DFT results

formula; theory; remark; volume change on forming from the elements [%]; heat of formation [eV/atom]; energy above competing phases [eV/atom]
Au₇In₃ alloyed with Pd at 8 of 42 Au positions and Al at 7 of 18 In positions; DFT-r2SCAN; it fails the test of stability; -3.81; -0.3089; 0.0243